Crystal, Symmetry, Theory, Remark, Net magnetic moment [μB/formula unit]
Co2Pd3Mn4, "C2/m, No. 12", optB88-vdW, another spin order may be lower, 16.33
YRh6Si3B, "P-6m2, No. 187", GGA-PBEsol, -, 0.00